PBE predicts that bismuth-I has a cell volume (hexagonal axes) of 221.0 Å³ and a number of atoms in the cell of 6.

PBEsol gives hexagonal lutetium indium sulfide LuInS₂ [P6₃/mmc, #194] a cell volume V of 186.7 Å³ and a number of atoms in the cell of 8.